Compound	Space group	Case	Theory	Remark	Result
rhombohedral K₈I₃BrCl₄	No. 166	-	r²SCAN+rVV10	-	modulus of the bromine nuclear quadrupole coupling e²Qq/h 25.8 MHz; highest NQR transition frequency for Br 12.9 MHz
orthorhombic Na₂CdSi₂O₆	No. 31	-	r²SCAN with spin–orbit coupling	-	SOC-corrected r2SCAN band gap 3.70 eV
tetragonal CdSn₃Se₄	No. 123	(110) face, slab thickness = 11.8 Å	PET-MAD-S 1.6 (machine-learned potential)	-	surface energy 0.15 J m⁻²
TeSe2O6	R3	-	r²SCAN+rVV10	-	density of states effective mass for electrons 1.0 m_0; effective density of states in the conduction band at 300 K 2.5e+19 cm^-3; energy offset of the second conduction band from the first 0.00 eV; effective mass of holes 0.59 m_0; density-of-states mass md* for holes 0.65 m_0; effective valence band density of states (300 K) 1.3e+19 cm^-3
orthorhombic Cu₂MoO₄	No. 70	-	r²SCAN+U	-	formation energy per atom -1.27 eV per atom
hexagonal CsLuTe₂	No. 194	-	r²SCAN shifted to the HSE06 gap with spin–orbit coupling	-	refractive index extrapolated to infinite wavelength 2.49; electronic contribution to the dielectric constant 6.22; refractive index at 589 nm 2.78; Δn (long-wavelength limit) 0.095; optical birefringence at 589 nm 0.179; optical absorption edge at 1 μm⁻¹ (direct transitions only) 2.64 eV
tetragonal CdAs₂	No. 98	at 300 kelvin	r²SCAN+rVV10	-	a-axis phonon thermal conductivity κph 2.7 W m⁻¹ K⁻¹; LTC along the b-axis 2.7 W m⁻¹ K⁻¹; c-axis phonon thermal conductivity kph 5.5 W m⁻¹ K⁻¹
rhombohedral Ba₄La₃YTe₈	No. 166	-	r²SCAN+rVV10	-	Ba 5p orbital occupancy per atom 6.0; occupied Ba 5p band centre relative to EF -14.65 eV; La 5d orbital occupancy per atom 2.2; La 4f orbital occupancy per atom 0.2; occupied La 4f band centre relative to EF -2.49 eV; Y 4d orbital occupancy per atom 2.0
hexagonal WO₂	No. 194	temperature: 300	Boltzmann equation in the hybrid HSE06+D3	relaxed again to a c axis 7% shorter than its try's	average lattice thermal conductivity at 300 K (HSE06) 208.4 W m⁻¹ K⁻¹; lattice thermal conductivity along the least conductive direction at 300 K (BTE, HSE06) 6.35 W m⁻¹ K⁻¹; anisotropy factor κ_lat(max)/κ_lat(min) at T = 300 K from the BTE with the HSE06 hybrid functional 48.76; mean relative phonon linewidth at 300 K (BTE, HSE06) 0.30 %; fractional contribution of the wave-like channel to κph at T = 300 K (BTE, HSE06 force constants) 0.01 %
orthorhombic ZnSnP₂	No. 26	-	r²SCAN+rVV10	-	atomic volume 22.4 Å³ per atom
tetragonal La₃Mg₂Zn	No. 123	-	r2SCAN meta-GGA	-	formation energy per atom -0.19 eV per atom
glassy 65.9SiO₂–22B₂O₃–12.2ZnO (mol%)	-	-	r²SCAN+rVV10	a learned potential made the glass; the cells have voids	harmonic heat capacity at 100 K 0.283 kJ/(kg K); harmonic heat capacity at 150 K 0.422 kJ/(kg K); harmonic heat capacity at 200 K 0.542 kJ/(kg K); harmonic heat capacity at 250 K 0.645 kJ/(kg K); harmonic heat capacity at 300 K 0.734 kJ/(kg K); harmonic heat capacity at 400 K 0.874 kJ/(kg K)
orthorhombic K₂LaBr₅	No. 62	-	r²SCAN+rVV10	-	K 3p orbital occupancy per atom 6.0; occupied K 3p band centre relative to the VBM -11.72 eV; La 5d orbital occupancy per atom 1.6; La 4f orbital occupancy per atom 0.2; occupied La 4f band centre relative to the VBM -0.87 eV; Br 4p orbital occupancy per atom 5.5
hexagonal La₄MgSi₃O₁₃	No. 173	-	r2SCAN meta-GGA	-	average phonon frequency of the La atoms 138 cm^-1; average phonon frequency of the Mg atoms 244 cm^-1; average phonon frequency of the Si atoms 593 cm^-1; average phonon frequency of the O atoms 449 cm^-1
BeHfSi	P63/mmc	(11-20) surface, 3.7 Å film	DFT-LDA	doubtful: it includes the strain energy of another functional's geometry	surface energy 2.49 J m⁻²
trigonal BaIn₂Ge₂	No. 164	-	HSE06 hybrid DFT	-	theoretical bandgap energy 0.00 eV
TiRhPdZn	F-43m	-	r2SCAN meta-GGA	-	mean Ti Bader volume 9.3 Å³; mean Rh Bader volume 18.5 Å³; mean Pd Bader volume 17.6 Å³; mean Zn Bader volume 11.6 Å³
tetragonal ThCr₂Ge₂	No. 139	-	r2SCAN meta-GGA	-	Drude plasma frequency 2.19 eV; square root of the mean-square Fermi velocity 3.23 ×10⁵ m/s; λ × ρ0 34.4 ×10⁻¹⁶ Ω m²; ωp,min 2.06 eV; maximum plasma frequency 2.26 eV; electrical resistivity times electron mean free path (ρ·λ) for transport along the best axis 32.7 ×10⁻¹⁶ Ω m²
ScNiRhIn	F-43m	-	r2SCAN meta-GGA	-	In 5s orbital occupancy per atom 1.2; occupied In 5s band centre relative to EF -6.69 eV; In 5p orbital occupancy per atom 2.5; occupied In 5p band centre relative to EF -3.26 eV
CaNi2Al9	I41/amd	-	r2SCAN meta-GGA	-	imaginary part of the interband dielectric function at 3 eV 16; imaginary part of the interband dielectric function at 5 eV 6.5
monoclinic Nd₂Ti₄O₁₁	No. 15	-	r2SCAN meta-GGA	4f levels left out	E_hull 0.0 meV atom⁻¹; calculated density 5.22 g cm⁻³
film of orthorhombic AgCu₂PS₄(110) on tetragonal MgGeP₂(100)	-	-	r²SCAN+rVV10	-	work of separation 0.50 J m⁻²; shortest interatomic distance across the interface 2.14 Å; interface dipole potential -0.30 eV
tetragonal Ag₂TeI₄	No. 87	-	r2SCAN meta-GGA	-	atomic volume 37.3 Å³ per atom
glassy La₂₀Al₂₀O₆₀	-	interstitial Ti atom (Tiᵢ), site average	HSE06 hybrid DFT	this method failed its lab check; a learned potential made the glass	trap level Et − Ev (+1/0) 4.53 eV; trap depth Ec − Et (+1/0) 0.74 eV; trap level Et − Ev (+3/+1) 3.99 eV; trap depth Ec − Et (+3/+1) 1.27 eV; trap level Et − Ev (+2/0) 4.36 eV; trap depth Ec − Et (+2/0) 0.91 eV